DFT results

compound & space group & method & remark & result \\
\hline
ordered MgSiAs$_{0.5}$P$_{1.5}$ & C2 & r2SCAN & - & highest polar longitudinal optical phonon frequency 508 cm⁻¹ \\
MnNi$_{14}$Sn & P4/mmm & MACE-MPA-0 (machine-learned potential) & - & ΔH$_f$ -0.05 eV/atom \\
Nb$_5$Ge$_3$B(10$\bar{1}$0) surface & P6$_3$/mcm & r2SCAN & - & surface energy per unit area 1.99 J m-2 \\
amorphous Sn-Si-Zn-O (cation ratio Sn:Si:Zn = 70:16:14) & - & r²SCAN+rVV10 & a learned potential made the glass & volumetric mass density 5.80 g/cm3 \\